First-principles data

According to DFT-r2SCAN, La2Ni6GaSi [C2/m] has a volume of the conventional unit cell (Z = 2) of 330.8 Å³.
At the PET-OMat-S (machine-learned potential) level, In5AlNAs5 [Cm] shows a volume of the unit cell (24 atoms) of 619.9 Å³.
At the DFT-PBEsol level, Rb3TeF [Pm-3m] shows a conventional cell volume (Z = 1) of 163.7 Å³.
According to PET-MAD-S 1.6 (machine-learned potential), double perovskite Cs2CuBiCl6 [Fm-3m] has a unit cell volume of 1156 Å³ and a number of atoms in the cell of 40.